At the r2SCAN level, La3Pd2CuAl3 (P-62m) shows an electronic density of states at the Fermi level N(E_F) of 0.54 per eV per atom.

At the r2SCAN level, FeCoP4 (P2/m, #10) shows an electronic density of states at the Fermi level N(E_F) of 0.13 per eV per atom.

According to r2SCAN, Ca3NiZn (C2/m, #12) has an electronic density of states at the Fermi level N(E_F) of 0.65 per eV per atom.

At the r2SCAN+rVV10 level, La2YZrAs4 (P2/m, #10) shows an electronic density of states at the Fermi level N(E_F) of 0.25 per eV per atom.